Simulation summary

crystal & space group & functional & valence spin splitting [meV] & valence spin splitting coefficient α [eV Å] & conduction spin splitting [meV] & conduction spin splitting coefficient α [eV Å] \\
\hline
KBrO4 & Pnma & r2SCAN + SOC & 0.00 & 0.00 & 0.00 & 0.00 \\